Calculated properties

At the the study of doping limits (r2SCAN+rVV10, against HSE06's band edges) level, Sr3InP3 in Pnma shows an upper limit of the Fermi level under n-type doping, measured down from the CBM of -0.255 eV and an E_pin(p-type) − E_VBM of 0.10 eV.
At the the study of doping limits (r2SCAN, against HSE06's band edges) level, CaAl2Si2-type BaCd₂As₂ shows an upper limit of the Fermi level under n-type doping, measured down from the CBM of -0.369 eV and an E_pin(p-type) − E_VBM of -0.60 eV.
At the the study of doping limits (r2SCAN, against HSE06's band edges) level, CuZn₂InSe₄ in I4̄2m shows an upper limit of the Fermi level under n-type doping, measured down from the CBM of 0.17 eV, an E_pin(p-type) − E_VBM of 0.29 eV and a lower of the n-type and p-type doping limits of 0.17 eV.
According to the study of doping limits (r2SCAN, against HSE06's band edges), cadmium polonide in F4̄3m has an upper limit of the Fermi level under n-type doping, measured down from the CBM of -1.20 eV and an E_pin(p-type) − E_VBM of -0.12 eV.